DFT results

Calculations on a layered perovskite Sr₂MoO₄(101) slab (terminated by half a layer of O over Sr) with r2SCAN meta-GGA yield an outward shift δz of outer O atoms with respect to mid-slab of -0.25 Å. With r²SCAN+rVV10 with HSE06 band edges, we obtain for BaWO₄(001) with a SrBi₂Ta₂O₉(100) overlayer a band offset VBM(SrBi₂Ta₂O₉) − VBM(BaWO₄) of 0.76 eV and a band offset CBM(SrBi₂Ta₂O₉) − CBM(BaWO₄) of -1.73 eV. Calculations on C₆H₅Cl₃KNO₅Ru [P1̄, triclinic] with r²SCAN+rVV10 yield an effective valence band density of states (300 K) of 9.3e+20 cm^-3 and an energy spacing of the two uppermost valence bands of 0.00 eV. With r²SCAN+rVV10, we obtain for C₁₉H₁₃NO [P1̄, triclinic] a mean atomic volume of 9.2 Å3/atom. With HSE06 + SOC, we obtain for hole-type charge carriers in Os1 Si1 Zr1 [Pnma, orthorhombic] a peak relaxation-time-normalized power factor at room temperature with S at least 100 μV K⁻¹ in absolute value of 4.0 ×10¹⁰ W/(m K² s) and a peak relaxation-time-normalized power factor at 600 K with S at least 100 μV K⁻¹ in absolute value of 27 ×10¹⁰ W/(m K² s). Calculations on delafossite LaCuO₂ (biaxially strained by +1.6% in the (101̄0) plane) with MGGAC yield a computed smallest direct gap of 2.840 eV. Calculations on the (100) surface of Cu2SiSe2S [Cmc21] (ending in Se over Cu, from the bulk band edges) with HSE06 hybrid DFT yield a surface ionization potential of 5.42 eV. Calculations on a vacancy on the H sublattice in rock-salt potassium hydride (chemical potentials set by the host's decomposition products) with r²SCAN with HSE06 band edges yield a formation energy E_f of the defect with charge +1 for a Fermi level at the top of the valence band of -2.25 eV, a formation energy E_f of the defect with charge 0 for a Fermi level at the top of the valence band of 0.54 eV and a formation energy E_f of the defect with charge -1 for a Fermi level at the top of the valence band of 4.92 eV.